First-principles data

Crystal & Space group & Functional & Result \\
\hline
Co2AsPO8 & P-1 & LDA & electron effective mass 1.04 m0 \\
NiPdZnIn & F-43m & r²SCAN & partial DOS of Ni 3d states at E_F per eV and Ni atom 0.68; partial DOS of Pd 4d states at E_F per eV and Pd atom 0.24; partial DOS of Zn 3d states at E_F per eV and Zn atom 0.009; partial DOS of In 5s states at E_F per eV and In atom 0.063; partial DOS of In 5p states at E_F per eV and In atom 0.44 \\